Computed values

According to r²SCAN, β-Mn-type Pd3Ag2S has a field gradient Vzz (Ag) of -0.75 ×10²¹ V/m², a field gradient's asymmetry (Ag) of 0.00, a field gradient Vzz (S) of 1.55 ×10²¹ V/m², a field gradient's asymmetry (S) of 0.00, a quadrupole coupling size (S) of 2.60 MHz and a highest NQR line (S) of 1.30 MHz.

According to r²SCAN, As4 Fe1 Ir3 La2 in #115 has a field gradient Vzz (La) of 2.31 ×10²¹ V/m², a field gradient's asymmetry (La) of 0.41, a quadrupole coupling size (La) of 11.5 MHz, a highest NQR line (La) of 2.42 MHz, a field gradient Vzz (Fe) of -3.78 ×10²¹ V/m² and a field gradient's asymmetry (Fe) of 0.00.